First-principles data

When In6Se (R-3m) is calculated with r2SCAN, the volume of the unit cell (hexagonal axes) is 1424 Å³, the number of atoms in the cell is 42 and the volume per atom is 33.91 Å³.
When CuGe3Si (P-3m1) is calculated with SCAN, the volume of the unit cell (20 atoms) is 392.8 Å³.
When VNi2Ir (I4/mmm) is calculated with r2SCAN, the volume of the unit cell is 96.08 Å³ and the number of atoms in the cell is 8.
When NbMoCu2Al4 (P-4m2) is calculated with r2SCAN+SOC, the volume of the unit cell is 116.7 Å³ and the number of formula units Z is 1.
When ZrTaN2 (Pmma) is calculated with PBEsol, the volume of the unit cell is 88.32 Å³ and the number of formula units Z is 2.
We ran PBEsol on ZrCoNiZn (I-4m2) and found that its volume of the unit cell is 107.2 Å³, its number of formula units Z is 2 and its volume per atom is 13.40 Å³.
When RbAu5 (P6/mmm) is calculated with r2SCAN, the volume of the unit cell (Z = 1) is 131.8 Å³ and the volume per atom is 21.96 Å³.
When NaBeSb (P63/mmc) is calculated with HSEsol, the volume of the unit cell (6 atoms) is 135.7 Å³ and the volume per atom is 22.62 Å³.
When LiHF2 (I4/mcm) is calculated with PBE, the volume of the unit cell is 129.7 Å³ and the number of formula units Z is 4.
We ran PET-MAD-S 1.6+D3(BJ) (machine-learned potential) on Ge3N4 (I-43d) and found that its volume of the unit cell (28 atoms) is 312.1 Å³.
When rock-salt SnSe is calculated with PBE, the volume of the unit cell is 221.6 Å³ and the number of formula units Z is 4.
When FeCo2Pt (Pmmm) is calculated with EAM (force field), the volume of the unit cell is 47.24 Å³ and the number of atoms in the cell is 4.
We ran EAM (force field) on Ta6MoW4Cu (Imm2) and found that its volume of the unit cell (24 atoms) is 397.5 Å³.
When Nb5Cu (P4/mmm) is calculated with SevenNet-l3i5 (machine-learned potential), the volume of the unit cell is 104.1 Å³ and the number of formula units Z is 1.
We ran r2SCAN+rVV10 on Y4Bi3Te (I4/mmm) and found that its volume of the unit cell is 489.4 Å³, its number of atoms in the cell is 16 and its volume per atom is 30.59 Å³.
We ran PBEsol on Ba3IrO6 (C2/m) and found that its volume of the unit cell is 329.1 Å³ and its number of atoms in the cell is 20.
We ran r2SCAN on Ge5Te6 (R-3m) and found that its volume of the unit cell (hexagonal axes) is 918.1 Å³, its number of formula units Z is 3 and its volume per atom is 27.82 Å³.
We ran r2SCAN+rVV10 on CrSiS3 (P-31m) and found that its volume of the unit cell (10 atoms) is 192.0 Å³ and its volume per atom is 19.20 Å³.
When Ga2O2(SeO3) (Pbcm) is calculated with r2SCAN+rVV10, the volume of the unit cell (Z = 4) is 437.1 Å³ and the volume per atom is 13.66 Å³.
We ran r2SCAN on LiFeGe (F-43m) and found that its volume of the unit cell (Z = 4) is 196.1 Å³.
When Mg2ScHg (I4/mmm) is calculated with PET-OMat-S (machine-learned potential), the volume of the unit cell (Z = 4) is 350.3 Å³.
We ran PBEsol on β-cristobalite SiO2 (Fd-3m) and found that its volume of the unit cell is 411.2 Å³ and its number of atoms in the cell is 24.
We ran LDA on SrCaBr4 (Cmmm) and found that its volume of the unit cell is 405.5 Å³ and its number of formula units Z is 2.
When Ni3Fe (R-3m) is calculated with EAM (force field), the volume of the unit cell (hexagonal axes) is 128.8 Å³ and the number of atoms in the cell is 12.
When Ir5PtAl6 (Cmmm) is calculated with r2SCAN, the volume of the unit cell (Z = 2) is 326.6 Å³.
We ran PBEsol on SnGe (P63mc) and found that its volume of the unit cell is 114.0 Å³, its number of formula units Z is 2 and its volume per atom is 28.49 Å³.
When CsPuGeSe3 (P21/m) is calculated with r2SCAN+rVV10, the volume of the unit cell is 402.2 Å³, the number of atoms in the cell is 12 and the volume per atom is 33.52 Å³.
When ScNiSn (P-62m) is calculated with r2SCAN, the volume of the unit cell is 157.9 Å³ and the number of atoms in the cell is 9.
When TeCl4 (C2/c) is calculated with B3LYP (remark: it relaxed far from the starting structure), the volume of the unit cell (Z = 16) is 8277 Å³.
We ran PBEsol on Zn2Ge3O8 (C2/m) and found that its volume of the unit cell is 270.8 Å³, its number of formula units Z is 2 and its volume per atom is 10.42 Å³.
We ran r2SCAN on ScNi4As2 (P42/mnm) and found that its volume of the unit cell (14 atoms) is 184.2 Å³ and its volume per atom is 13.16 Å³.
When K2WCl6 (Fm-3m) is calculated with PBE, the volume of the unit cell is 1002 Å³ and the number of formula units Z is 4.